Calculated properties

* amorphous Sb54Te46: r2SCAN+rVV10 (remark: a learned potential made the glass; its conductivities tend to be high) Cahill-Pohl lower limit to the thermal conductivity at 300 K 0.25 W/(m K), Cahill-Pohl minimum thermal conductivity at high temperature 0.25 W/(m K), longitudinal speed of sound 2.29 km/s, transverse speed of sound 1.24 km/s